First-principles data

NaMg₂GaS₄ in I4̄2m, no. 121 was studied in DFT (r2SCAN), where its D_calc equals 2.45 g/cm³, its signed distance to the hull of all other phases (positive above) equals 32 meV per atom and its atomisation energy per atom equals 3.77 eV atom⁻¹. phenakite-type lithium tetrafluoroberyllate was studied in r²SCAN+rVV10, where its D_calc equals 2.22 g/cm³, its signed distance to the hull of all other phases (positive above) equals 9 meV per atom and its atomisation energy per atom equals 4.87 eV atom⁻¹. Within r²SCAN+D4, (S₂Cl₃)₂(SO₄) in C2, no. 5 is found to have a D_calc of 2.19 g/cm³ and a signed distance to the hull of all other phases (positive above) of 166 meV per atom. LiCoPO₄ (lithium cobalt(II) phosphate) in Pc, no. 7 was studied in r²SCAN+U, where its D_calc equals 3.27 g/cm³ and its signed distance to the hull of all other phases (positive above) equals 37 meV per atom. CaGeF6 in R-3 was studied in DFT (r2SCAN), where its D_calc equals 3.28 g/cm³ and its atomisation energy per atom equals 4.71 eV atom⁻¹. Within DFT (r2SCAN), Ni₆Fe₃Si₃O₁₆ in C2, no. 5 is found to have a D_calc of 5.31 g/cm³, a signed distance to the hull of all other phases (positive above) of 29 meV per atom and an atomisation energy per atom of 5.49 eV atom⁻¹. Within DFT (r2SCAN), KAsF₆ (potassium hexafluoroarsenate(V)) in R3̄, no. 148 is found to have a D_calc of 3.43 g/cm³, a signed distance to the hull of all other phases (positive above) of -243 meV per atom and an atomisation energy per atom of 3.77 eV atom⁻¹. cubic K₂AgSbCl₆ was studied in r²SCAN+rVV10, where its D_calc equals 2.98 g/cm³, its signed distance to the hull of all other phases (positive above) equals 62 meV per atom and its atomisation energy per atom equals 3.03 eV atom⁻¹. Within r²SCAN+rVV10, AgBiO₃ (silver bismuthate) in R3̄, no. 148 is found to have a D_calc of 8.41 g/cm³, a signed distance to the hull of all other phases (positive above) of 72 meV per atom, an atomisation energy per atom of 3.56 eV atom⁻¹ and a density of states at the Fermi level of 0.17 per eV per atom. Experiment gives it a density of 8.18 g/cm³ (ilmenite-type, 296 K, from unit cell, neutron powder diffraction). Within DFT (r2SCAN), Ni2B in Fddd is found to have a D_calc of 8.31 g/cm³, a signed distance to the hull of all other phases (positive above) of 24 meV per atom, an atomisation energy per atom of 5.43 eV atom⁻¹ and a density of states at the Fermi level of 0.62 per eV per atom. In the lab, Ni2B (I4/mcm) shows a density of 7.9 g/cm³ (298 K). Within DFT (PBE), GaVO₄ (gallium orthovanadate) in I4̄, no. 82 is found to have a D_calc of 2.44 g/cm³, a signed distance to the hull of all other phases (positive above) of -42 meV per atom and an atomisation energy per atom of 5.56 eV atom⁻¹. K₂LiCuF₆ in Fm3̄m, no. 225 was studied in DFT (r2SCAN), where its D_calc equals 3.54 g/cm³, its signed distance to the hull of all other phases (positive above) equals -40 meV per atom and its atomisation energy per atom equals 3.88 eV atom⁻¹. Within DFT (r2SCAN), BaICl (barium chloride iodide) in P4/nmm, no. 129 is found to have a D_calc of 4.60 g/cm³, a signed distance to the hull of all other phases (positive above) of -35 meV per atom and an atomisation energy per atom of 4.09 eV atom⁻¹. In the lab, BaICl (Pnma) shows a density of 4.6 g/cm³ (Eu-doped). LiBaN in P4₂/mmc, no. 131 was studied in DFT (r2SCAN), where its D_calc equals 4.25 g/cm³ and its atomisation energy per atom equals 3.29 eV atom⁻¹. CoPtF6 in R-3 was studied in DFT (r2SCAN), where its D_calc equals 6.23 g/cm³, its signed distance to the hull of all other phases (positive above) equals -101 meV per atom and its atomisation energy per atom equals 3.80 eV atom⁻¹. In the lab, it shows a density of 6.09 g/cm³ (LiSbF6 type, powder). NaEu₂O₃ in Immm, no. 71 was studied in DFT (r2SCAN), where its D_calc equals 6.84 g/cm³, its signed distance to the hull of all other phases (positive above) equals -31 meV per atom, its atomisation energy per atom equals 5.15 eV atom⁻¹ and its density of states at the Fermi level equals 1.01 per eV per atom. Within DFT (r2SCAN), CdVO₃ in Pnma, no. 62 is found to have a D_calc of 5.23 g/cm³, a signed distance to the hull of all other phases (positive above) of -2 meV per atom and an atomisation energy per atom of 4.98 eV atom⁻¹. Within r²SCAN+D4, GeSb₃AsTe₄ in P3m1, no. 156 is found to have a D_calc of 6.41 g/cm³ and a density of states at the Fermi level of 0.01 per eV per atom. Within r²SCAN+U, LiMnVO₅ in P1̄, no. 2 is found to have a D_calc of 3.32 g/cm³ and a signed distance to the hull of all other phases (positive above) of 42 meV per atom. CaNi₂PtO₆ in C2, no. 5 was studied in DFT (r2SCAN), where its D_calc equals 6.01 g/cm³ and its atomisation energy per atom equals 4.83 eV atom⁻¹. TaNi₂Be₃ in P6/mmm, no. 191 was studied in DFT (r2SCAN), where its D_calc equals 8.67 g/cm³, its atomisation energy per atom equals 5.17 eV atom⁻¹ and its density of states at the Fermi level equals 0.307 per eV per atom. AgH2F3 in Immm was studied in r²SCAN+D4, where its D_calc equals 3.76 g/cm³ and its signed distance to the hull of all other phases (positive above) equals 39 meV per atom. LuZrCN in R3m, no. 160 was studied in DFT (r2SCAN), where its D_calc equals 9.19 g/cm³, its atomisation energy per atom equals 7.04 eV atom⁻¹ and its density of states at the Fermi level equals 0.08 per eV per atom. Al₂SiO₂N₂ in P2₁/m, no. 11 was studied in DFT (r2SCAN), where its D_calc equals 3.01 g/cm³, its signed distance to the hull of all other phases (positive above) equals 106 meV per atom and its atomisation energy per atom equals 6.08 eV atom⁻¹. When Al2SiO2N2 (β, P63/m) is measured, the density is 3.046 g/cm³ (calculated from lattice parameters). KMnAs in P4/nmm, no. 129 was studied in r²SCAN+rVV10, where its D_calc equals 3.86 g/cm³, its signed distance to the hull of all other phases (positive above) equals -152 meV per atom and its atomisation energy per atom equals 3.17 eV atom⁻¹. Rb₂SiP₂ in Ibam, no. 72 was studied in r²SCAN+rVV10, where its D_calc equals 2.97 g/cm³, its signed distance to the hull of all other phases (positive above) equals -106 meV per atom and its atomisation energy per atom equals 3.32 eV atom⁻¹. AlWMoNi in F4̄3m, no. 216 was studied in DFT (PBEsol), where its D_calc equals 10.85 g/cm³, its avg. NN distance r_NN equals 2.629 Å, its lattice parameter a equals 6.071 Å and its mean Al-site bond distance (CN = 8) equals 2.629 Å. PBr₃Cl₁₄ in R3, no. 146 was studied in r²SCAN+D3, where its D_calc equals 2.42 g/cm³. Within DFT (r2SCAN), CaBi₂S₄ in R3̄m, no. 166 is found to have a D_calc of 5.32 g/cm³, a signed distance to the hull of all other phases (positive above) of 25 meV per atom and an atomisation energy per atom of 3.62 eV atom⁻¹. TiV2Si6 in C222 was studied in DFT (r2SCAN), where its D_calc equals 4.53 g/cm³, its signed distance to the hull of all other phases (positive above) equals 13 meV per atom, its atomisation energy per atom equals 5.15 eV atom⁻¹ and its density of states at the Fermi level equals 0.32 per eV per atom. Within DFT (PBEsol), W in Im-3m (-2% biaxial strain in the (001) plane) is found to have a D_calc of 19.95 g/cm³, an avg. NN distance r_NN of 2.709 Å, a shortest bond length from W to its first coordination sphere of 2.709 Å, a maximum distance from W to its first-shell neighbors of 2.709 Å and a lattice strain perpendicular to the (001) planes of 1.628 %. Experimentally, unstrained W (Im-3m) has a density of 19400 kg/m³ (298 K). Within DFT (r2SCAN), Rb₂SiF₆ (rubidium fluosilicate) in Fm3̄m, no. 225 is found to have a D_calc of 3.50 g/cm³, a signed distance to the hull of all other phases (positive above) of -85 meV per atom and an atomisation energy per atom of 4.67 eV atom⁻¹. Measurements on it find a density of 3.3383 g/cm³ (293 K).